DFT results

Q: What does DD-RSH-CAM with spin-orbit coupling give for monoclinic Cu2Ga2Te3Se (space group C2)?
A: The calculated bandgap difference (lowest direct − fundamental, DD-RSH-CAM) is 0.00 eV.

Q: What does r2SCAN+rVV10 give for hexagonal TiCoSi (space group P-62m)?
A: The total magnetic moment per atom is 0.00 μB/atom.

Task: estimate the r²SCAN result for tetragonal Y6MgZn (space group I4/mmm).
Answer: E_f -0.08 eV per atom

Task: estimate the EAM (force field) result for a (110) slab of tetragonal Co2PtNi2 (space group I4/mmm) (t_film = 5.5 Å).
Answer: surface energy γ 2.23 J m-2